r²SCAN predicts that CaCu4Ga8 [I4/mmm] has a mean Bader basin volume (Ca) of 13.3 Å³, a mean Bader basin volume (Cu) of 13.7 Å³ and a mean Bader basin volume (Ga) of 16.4 Å³. GGA-PBEsol gives a neutral Sb monovacancy (V(Sb)) (next to 2 Ga and 2 In) in In4Ga2As3Sb3 [Pm] (24-atom cell) a density of states within about 0.4 eV of the Fermi level of 0.203 states/eV per atom. r2SCAN+rVV10 gives hexagonal GaS(0001) with a L10 MnPt(110) overlayer a shortest distance across of 2.39 Å and an interface dipole of 0.25 eV. r2SCAN+rVV10 with HSE06 band edges gives Li on Cd's site in MgCd3Te4 [P-43m] (remark: further charges may be stable) a unpaired electrons (charge 0) of 1 and a unpaired electrons (charge -1) of 0.00. r2SCAN+rVV10 gives ZnAlSnSb3 [P3m1] an energy of formation of -0.07 eV per atom. r2SCAN+rVV10 predicts that Y3GeTaCl5 [P21/m] has a volume of 25.1 Å³ per atom. r²SCAN gives CaAg2Al3 [P6/mmm] a volume of 19.2 Å³ per atom. HSE06 predicts that KNa2ScBr6 [R3] has a calculated least direct gap of 4.82 eV, a calculated band gap with spin-orbit coupling of 4.67 eV and a calculated least direct gap with spin-orbit coupling of 4.67 eV. PET-OMat-S+D3(BJ) (machine-learned potential) gives thiourea (CH4N2S) phase VI [Pnma] (at 4 GPa) a volume of 8.7 Å³ per atom. r²SCAN gives Pt2AuB [R-3m] an elastic constant (C11) of 246 GPa, an elastic constant (C12) of 137 GPa, an elastic constant (C13) of 184 GPa, an elastic constant (C33) of 263 GPa, an elastic constant (C44) of 91.3 GPa and an elastic constant (C14) of 33.5 GPa. r²SCAN gives LiSr3Be3(BO3)3F4 [R3m] a static permittivity of 7.5. LAK gives bismuthinite (Bi2S3) a calculated least direct gap of 1.98 eV. In the lab, Bi2S3 (Pnma) shows a smallest direct gap of 1.7 eV (electrodeposited film). r2SCAN+rVV10 shifted to the HSE06 gap predicts that Cs2RbPdO2 [Pnnm] has a calculated onset above band gap of 0.10 eV, an onset of direct absorption at 10 per μm of 1.87 eV, a direct absorption at 589 nm of 0.043 per μm and an efficiency of an ideal solar cell 0.5 μm thick by direct absorption of 12.0 %. HSE06 with spin-orbit coupling, on the junction's k-mesh gives Mg2GaSbN4 [Pmn21] a calculated band gap of the junction's crystal, with spin-orbit coupling of 2.64 eV. r²SCAN predicts that K2Cd(TeO3)2 [R-3m] has a mean electron mass of 2.20 electron masses. r2SCAN+rVV10 with HSE06 band edges gives an I-on-Se substitution (I(Se)) in BiSe2 [C2/m] (site 4i at 0.31 0 0.38, in the growth that favours it most) a formation energy with Fermi level at valence band top (charge +1) of 0.66 eV, a formation energy with Fermi level at valence band top (charge 0) of 1.45 eV and a formation energy with Fermi level at valence band top (charge -1) of 2.50 eV.